Calculated properties

Li6BrCl5 (C2/m) was studied in r²SCAN, where its electron effective mass equals 0.47 mₑ.
Within r2SCAN+SOC, electrons in monoclinic AgRhS₂ (No. 11) (remark: The undoped crystal's own electrons and holes change the coefficient by 10 μV/K or more up to 10¹⁸ per cm³ at 900 K, and the second set's often at heavier doping and lower temperature too. Those values hang on the gap, and on giving electrons and holes the same relaxation time. r2SCAN usually makes a gap too narrow. HSE06 gives these bands a gap of 1.62 eV) is found to have a Seebeck coefficient α for a doping density of 1e+18/cm³ at 300 K of -503 μV/K, a Seebeck coefficient α for a doping density of 1e+19/cm³ at 300 K of -308 μV/K, a Seebeck coefficient α for a doping density of 1e+20/cm³ at 300 K of -133 μV/K and a Seebeck coefficient α for a doping density of 1e+21/cm³ at 300 K of -34 μV/K.